Computed values

[HISS] CdY2Ag (#123): unit cell volume = 101.5 Å³, number of atoms in the cell = 4
[MS2] Zr2AuAl3 (#166): unit cell volume (hexagonal axes, Z = 3) = 314.8 Å³